KNaCd2As2 (space group P4mm, No. 99) by r2SCAN -> cell volume V 155.3 Å³, number of formula units Z 1
Ti2Pt2SiGe (space group P-4m2, No. 115) by mBEEF -> cell volume V 100.9 Å³, number of formula units Z 1, volume per atom 16.82 Å³
PbGe3 (space group R3m) by HISS -> cell volume V (hexagonal axes, 24 atoms) 636.5 Å³, volume per atom 26.52 Å³
GaAlSb2 (space group R3m, No. 160) by r2SCAN -> cell volume V (hexagonal axes) 350.6 Å³, number of formula units Z 3, volume per atom 29.22 Å³
InAu2Al (space group P4/mmm, No. 123) by PET-OMat-S (machine-learned potential) -> cell volume V 76.82 Å³, number of formula units Z 1
orthorhombic MoGe2 by TPSS -> cell volume V (Z = 4) 189.5 Å³
IrGe (space group P2_13, No. 198) by r2SCAN -> cell volume V (Z = 4) 116.4 Å³
SrCa2Mg6N6 (space group P-3m1) by r2SCAN -> cell volume V 404.4 Å³, number of formula units Z 2, volume per atom 13.48 Å³
SiBrCl (space group Cc) by r2SCAN+rVV10 -> cell volume V (12 atoms) 383.9 Å³
cubic CsPbBr3 by PBEsol -> cell volume V 201.9 Å³, number of formula units Z 1, volume per atom 40.38 Å³
ZrRuCoGa (space group F-43m, No. 216) by PET-OMat-S (machine-learned potential) -> cell volume V 236.7 Å³, number of formula units Z 4
Mn3Os2Si (space group Immm, No. 71) by r2SCAN -> cell volume V (Z = 4) 313.9 Å³, volume per atom 13.08 Å³
Mg3Zn5O8 (space group Cm, No. 8) by rigid-ion Morse (force field) -> cell volume V 377.2 Å³, number of formula units Z 2, volume per atom 11.79 Å³
CsTl2CdCl5 (space group I4/mcm, No. 140) by r2SCAN+rVV10 -> cell volume V 1076 Å³, number of formula units Z 4
Rh2P (space group Fm-3m) by PBEsol -> cell volume V (Z = 4) 166.8 Å³
Pt2FePd (space group Imm2) by EAM (force field) -> cell volume V 109.6 Å³, number of formula units Z 2
MoSeI (space group F-43m, No. 216) by r2SCAN+D4 -> cell volume V 1175 Å³, number of atoms in the cell 48
Mg5SeS3Te (space group Cm) by HSE06 -> cell volume V (20 atoms) 395.4 Å³
Y2Co4SiGeAs2 (space group Amm2, No. 38) by PET-OMat-S (machine-learned potential) -> cell volume V 310.6 Å³, number of formula units Z 2
MnFeCo3Ni3 (space group P4mm, No. 99) by MEAM (force field) -> cell volume V (Z = 1) 89.82 Å³
LaY6Se8 (space group Fm-3m, No. 225) by r2SCAN+rVV10 -> cell volume V (Z = 4) 1517 Å³
Ca2Pt12Ge7 (space group P-3) by r2SCAN -> cell volume V 352.4 Å³, number of formula units Z 1
InHgBi2As2 (space group Pm, No. 6) by PBEsol -> cell volume V 157.5 Å³, number of atoms in the cell 6, volume per atom 26.26 Å³
ordered Sc0.6Al0.3In0.1N (space group Pm, No. 6) by PET-MAD-S 1.6 (machine-learned potential) -> cell volume V 210.3 Å³, number of atoms in the cell 20, volume per atom 10.51 Å³
BaFe2Mn2O8 (space group R-3, No. 148) by PBE+U -> cell volume V (hexagonal axes) 557.3 Å³, number of formula units Z 3
rock-salt NaF (space group Fm-3m) by LDA -> cell volume V 91.89 Å³, number of formula units Z 4
Hf4Mo3 (space group R-3m) by SCAN+rVV10 -> cell volume V (hexagonal axes) 382.3 Å³, number of atoms in the cell 21
Sn3S2I2 (space group C2/m, No. 12) by PBEsol -> cell volume V (Z = 2) 450.2 Å³
SiOs (space group Pm-3m) by PET-MAD-S 1.6 (machine-learned potential) -> cell volume V (Z = 1) 25.18 Å³, volume per atom 12.59 Å³
LiPt2CuO6 (space group R32, No. 155) by MACE-MPA-0 (machine-learned potential) -> cell volume V (hexagonal axes) 315.7 Å³, number of formula units Z 3
Nd3Ni3Bi4 (space group I-43d) by PBE -> cell volume V 960.4 Å³, number of atoms in the cell 40
In2Ga3AlAs6 (space group Cm, No. 8) by PBEsol -> cell volume V 587.9 Å³, number of formula units Z 2, volume per atom 24.49 Å³